HSE06 hybrid DFT run on GeSi (P-3m1, no. 164) finished: unit cell volume = 85.64 Å³, number of formula units Z = 2, volume per atom = 21.41 Å³
MACE-MPA-0 (machine-learned potential) run on CuHf2Ge (P21/m, no. 11) finished: cell volume (Z = 2) = 141.1 Å³
PBE+U run on FeMnPtO4 (Imma, no. 74) finished: unit cell volume = 343.3 Å³, number of formula units Z = 4
r²SCAN+rVV10 run on Mg8Cu2S9 (P-31m, no. 162) finished: conventional cell volume = 326.0 Å³, number of formula units Z = 1
r2SCAN meta-GGA run on AuPd3Am2Si4 (P-4m2, no. 115) finished: cell volume V = 178.3 Å³, number of formula units Z = 1
MACE-MPA-0 (machine-learned potential) run on rock-salt GeS (Fm-3m, no. 225) finished: cell volume = 162.5 Å³, number of atoms in the cell = 8, volume per atom = 20.31 Å³
DFT-LDA run on Cd6B2C3O3 (Pmm2) finished: conventional cell volume = 196.1 Å³, number of atoms in the cell = 14
DFT (PBEsol) run on NiTiSi4 (R-3m, no. 166) finished: cell volume (hexagonal axes) = 260.0 Å³, number of formula units Z = 3
PET-MAD-S 1.6 (machine-learned potential) run on InAlB4N6 (Cm, no. 8) finished: unit cell volume = 235.7 Å³, number of atoms in the cell = 24
r2SCAN meta-GGA run on CoSc3 (Pnma, no. 62) finished: unit-cell volume = 322.7 Å³, number of formula units Z = 4
r2SCAN meta-GGA run on SnAlTe (R-3m, no. 166) finished: unit cell volume (hexagonal axes) = 603.9 Å³, number of formula units Z = 6, volume per atom = 33.55 Å³
r²SCAN+SOC run on Pt3Pd3W2 (C222, no. 21) finished: cell volume V = 239.4 Å³, number of atoms in the cell = 16